Computed values

r²SCAN predicts that Ni3AuSi6 [R-3m] has a one-dimensional rms displacement of Ni atoms at 298 K of 0.068 angstrom, a one-dimensional rms displacement of Au atoms at 298 K of 0.114 angstrom and a one-dimensional rms displacement of Si atoms at 298 K of 0.072 angstrom. r²SCAN gives LaCo2B2 [#139] a one-dimensional rms displacement of La atoms at 298 K of 0.077 angstrom, a one-dimensional rms displacement of Co atoms at 298 K of 0.059 angstrom and a one-dimensional rms displacement of B atoms at 298 K of 0.075 angstrom. r2SCAN+U gives SrNi2TeO6 [R3] a one-dimensional rms displacement of Sr atoms at 298 K of 0.085 angstrom, a one-dimensional rms displacement of Ni atoms at 298 K of 0.073 angstrom, a one-dimensional rms displacement of Te atoms at 298 K of 0.058 angstrom and a one-dimensional rms displacement of O atoms at 298 K of 0.082 angstrom. r²SCAN gives Na4Al3Si3O12Cl [P-43n] a one-dimensional rms displacement of Na atoms at 298 K of 0.128 angstrom, a one-dimensional rms displacement of Al atoms at 298 K of 0.079 angstrom, a one-dimensional rms displacement of Si atoms at 298 K of 0.076 angstrom, a one-dimensional rms displacement of O atoms at 298 K of 0.102 angstrom and a one-dimensional rms displacement of Cl atoms at 298 K of 0.146 angstrom. r²SCAN gives BaAs2O6 [#15] a one-dimensional rms displacement of Ba atoms at 298 K of 0.090 angstrom, a one-dimensional rms displacement of As atoms at 298 K of 0.076 angstrom and a one-dimensional rms displacement of O atoms at 298 K of 0.096 angstrom. r²SCAN gives MgSiAsP [#9] a one-dimensional rms displacement of Mg atoms at 298 K of 0.111 angstrom, a one-dimensional rms displacement of Si atoms at 298 K of 0.086 angstrom, a one-dimensional rms displacement of As atoms at 298 K of 0.092 angstrom and a one-dimensional rms displacement of P atoms at 298 K of 0.091 angstrom. r2SCAN+U gives Sc2VMoO6 [R3] a one-dimensional rms displacement of Sc atoms at 298 K of 0.065 angstrom, a one-dimensional rms displacement of V atoms at 298 K of 0.059 angstrom, a one-dimensional rms displacement of Mo atoms at 298 K of 0.056 angstrom and a one-dimensional rms displacement of O atoms at 298 K of 0.072 angstrom. r²SCAN gives K2NaAlH6 [Fm-3m] a one-dimensional rms displacement of K atoms at 298 K of 0.126 angstrom, a one-dimensional rms displacement of Na atoms at 298 K of 0.121 angstrom, a one-dimensional rms displacement of Al atoms at 298 K of 0.095 angstrom and a one-dimensional rms displacement of H atoms at 298 K of 0.172 angstrom.